| compound | symmetry | functional | remark | result |
|---|---|---|---|---|
| orthorhombic Ga2Y | Cmcm | r2SCAN meta-GGA | - | volume of the unit cell (Z = 4) 256.8 Å³ |
| rhombohedral BiPbTe4 | R-3m | r2SCANh | - | unit-cell volume (hexagonal axes, 36 atoms) 1287 Å³; volume per atom 35.76 Å³ |
| tetragonal Co4Sc3Ta | P4/mmm | r2SCAN meta-GGA | - | unit cell volume 122.2 Å³; number of atoms in the cell 8; volume per atom 15.27 Å³ |
| tetragonal IrMnPd | P4/nmm | r2SCAN meta-GGA | - | unit-cell volume (Z = 2) 85.92 Å³ |
| monoclinic AlAs2Ga3N2 | Cm | GGA-PBEsol | - | conventional cell volume 261.3 Å³; number of formula units Z 2 |
| α-chromia | - | CHGNet 0.3.0 (machine-learned potential) | - | volume of the conventional unit cell (hexagonal axes) 308.5 Å³; number of atoms in the cell 30; volume per atom 10.28 Å³ |
| orthorhombic GeLaNaSe4 | Ama2 | r2SCAN+rVV10 | - | cell volume (Z = 4) 740.9 Å³ |
| monoclinic Na2Sb2Se3Te | Pm | GGA-PBEsol | - | cell volume 213.4 Å³; number of formula units Z 1 |
| MgIrRuFeC | Pmmm | MACE-MPA-0 (machine-learned potential) | not the ground state | unit cell volume (Z = 1) 63.38 Å³ |
| NaIO4 | P21/c | r2SCAN meta-GGA | - | unit-cell volume (24 atoms) 305.8 Å³ |
| tetragonal AuCu2In | P4/mmm | SCAN+rVV10 | - | unit-cell volume 59.77 Å³; number of atoms in the cell 4 |
| monoclinic Bi2O4Sr | C2/m | HSE06 hybrid DFT | - | conventional cell volume (28 atoms) 565.0 Å³; volume per atom 20.18 Å³ |